DFT results

According to DFT-r2SCAN, Pd4Au4Zn [I4/mmm] has a colour CIELAB (L*) of 80, a colour CIELAB (a*) of 1, a colour CIELAB (b*) of 6 and a colour CIELAB (C*) of 6.

At the DFT-r2SCAN level, Ti4Rh5Al [P4/mmm] shows a colour CIELAB (L*) of 75, a colour CIELAB (a*) of 3, a colour CIELAB (b*) of 0.00 and a colour CIELAB (C*) of 3.

At the DFT-r2SCAN level, YScIn [#194] shows a colour CIELAB (L*) of 74, a colour CIELAB (a*) of 3, a colour CIELAB (b*) of 4 and a colour CIELAB (C*) of 5.

According to DFT-r2SCAN, NbVW2 [#216] has a colour CIELAB (L*) of 79, a colour CIELAB (a*) of 0.00, a colour CIELAB (b*) of 0.00 and a colour CIELAB (C*) of 0.00.